compound & space group & case & method & remark & result \\
\hline
Ba8In8O19 & Cm & F on O's site, site 4b at 0.28 0.39 0.22 & r2SCAN with HSE06 band edges & further charges may be stable & (−/+) thermodynamic transition level above the valence band edge 2.15 eV; (−/+) thermodynamic transition level below the conduction band edge 0.36 eV \\
CsK$_2$In$_3$F$_{12}$ & R$\bar{3}$m & - & r2SCAN shifted to the HSE06 gap & - & static index of refraction (electronic only) 1.41; ε$_∞$ 1.98; refractive index at 589 nm 1.42; birefringence Δn at long wavelengths 0.020; birefringence Δn at 589 nm 0.021; reciprocal dispersive power 78 \\
Y$_6$RhTe$_2$(101) surface & Pnma & top layer Y, then half a plane of Y, Rh, Y, Te and Y & r2SCAN+rVV10 & - & mean tensile surface stress (τ$_{11}$ + τ$_{22}$)/2 0.5 N/m \\
ZrSnO$_4$ & Cmmm & - & r²SCAN & - & phonon free energy F$_{ph}$(50 K) 68 meV atom⁻¹; phonon free energy F$_{ph}$(100 K) 67 meV atom⁻¹; phonon free energy F$_{ph}$(200 K) 59 meV atom⁻¹; phonon free energy F$_{ph}$(298 K) 44 meV atom⁻¹; phonon free energy F$_{ph}$(600 K) -38 meV atom⁻¹; phonon free energy F$_{ph}$(1000 K) -202 meV atom⁻¹ \\
Cu$_3$MnSe$_2$S$_2$ & Cmm2 & - & PET-OMat-S (machine-learned potential) & without LO-TO splitting & ω$_{max}$(Γ) 366 cm^-1 \\
tantalum carbide (100)/barium peroxide (001) & - & - & r2SCAN+rVV10 & - & shortest interatomic distance across the interface 1.78 angstrom; interfacial dipole energy 0.711 eV \\
ordered Ta$_{1.5}$Nb$_{0.5}$CAs & P3m1 & - & r²SCAN & - & d$_{NN}$(Ta–C) 2.21 angstrom; d$_{NN}$(Nb–C) 2.24 angstrom; d$_{NN}$(Ta–As) 2.66 angstrom \\
In4B3P7 & Imm2 & - & HSE & - & calculated energy band gap 1.11 eV \\
Sr$_2$LaSi$_6$ & P6/mmm & - & r²SCAN & - & PDOS(E$_F$) of strontium 4d orbitals per eV per atom of Sr 0.33; PDOS(E$_F$) of lanthanum 5d orbitals per eV per atom of La 0.44; PDOS(E$_F$) of lanthanum 4f orbitals per eV per atom of La 0.21; PDOS(E$_F$) of silicon 3p orbitals per eV per atom of Si 0.34 \\
Fr$_2$AlTe$_3$O$_{12}$ & R$\bar{3}$m & - & r²SCAN & - & net spin moment 0.06 μB/atom \\
YSe3 & Cmcm & - & r2SCAN+rVV10 & - & PDOS(E$_F$) of yttrium 4d orbitals per eV per atom of Y 0.020; PDOS(E$_F$) of selenium 4p orbitals per eV per atom of Se 0.21 \\
B2 MnZn & - & - & r2SCAN, by a search for non-collinear orders & - & net magnetisation with non-collinear spins allowed 2.29 μB per formula unit \\
ordered Mg$_{0.5}$Cd$_{0.5}$SnAs$_2$ & I$\bar{4}$ & - & LDA & - & volume 27.0 Å³/atom \\
Mg$_3$RhZn & Pmmn & - & r²SCAN & - & interband ε$_2$ at 3 eV 11; interband ε$_2$ at 5 eV 3.7 \\
monoclinic InSe & - & - & HSE06 + spin-orbit coupling & - & equilibrium electron-hole pair density of the undoped crystal at 900 K 3.2e+15 cm^-3 \\
vanadium pentoxide (001)/potassium bismuthide (0001) & - & - & r2SCAN+rVV10 & - & W$_{sep}$ 2.00 J/m2; shortest interatomic distance across the interface 2.55 angstrom; interfacial dipole energy 4.84 eV \\